Simulation summary

Q: What does GFN1-xTB (tight binding) give for ordered AlP0.75As0.25 (R3m)?
A: The polycrystalline shear modulus in the Voigt-Reuss-Hill approximation is 35.52 GPa, the polycrystalline Young's modulus (Hill) is 90.96 GPa, the second-order elastic constant C11 is 124.5 GPa, the second-order elastic constant C12 is 45.53 GPa, the second-order elastic constant C13 is 37.09 GPa and the second-order elastic constant C33 is 132.6 GPa.